GeO2, He migration by the interstitial mechanism, α-quartz, charge 0 | RPA+ on HSE06's orbitals (remark: this method missed its lab check) | activation energy for migration along [0 0 1]: 0.16 eV